First-principles data

V2MoB6 (space group P6/mmm, No. 191)
functional: r²SCAN
conventional cell volume: 72.90 Å³
number of formula units Z: 1
volume per atom: 8.100 Å³

Lu5Se4S (space group I4/mmm)
functional: r²SCAN
conventional cell volume: 433.5 Å³
number of formula units Z: 2

BaCa2MgSi2O8 (space group P-3m1, No. 164)
functional: r²SCAN
conventional cell volume (14 atoms): 173.2 Å³
volume per atom: 12.37 Å³

cadmium(II) selenide (space group P63/mmc, No. 194)
functional: LDA
conventional cell volume (4 atoms): 87.34 Å³

NaBeAs (space group P4/nmm, No. 129)
functional: r2SCANh
conventional cell volume (Z = 2): 102.5 Å³

Y4AgHg2Cd (space group R-3m, No. 166)
functional: GGA-PBEsol
conventional cell volume (hexagonal axes, 24 atoms): 582.9 Å³

LiZn2CoMn2O8 (space group P212121)
functional: r2SCAN+U
conventional cell volume (Z = 4): 551.6 Å³
volume per atom: 9.850 Å³

MnFeNi2 (space group Pmmm, No. 47)
functional: SevenNet-l3i5 (machine-learned potential)
conventional cell volume (4 atoms): 45.05 Å³

Cd2Zn3S3Te2 (space group Cm, No. 8)
functional: HSE06
conventional cell volume: 507.1 Å³
number of formula units Z: 2

YLuV2O8 (space group I-4m2, No. 119)
functional: HISS
conventional cell volume (Z = 2): 309.1 Å³

W4MoO12 (space group P1)
functional: r2SCAN+U
conventional cell volume (34 atoms): 425.3 Å³
volume per atom: 12.51 Å³

LiMgAs (space group F-43m)
functional: r²SCAN
conventional cell volume: 234.4 Å³
number of formula units Z: 4